First-principles data

When Ba2Sr3Pd in Immm is calculated with r2SCAN meta-GGA, the formation energy per atom is -0.22 eV atom⁻¹.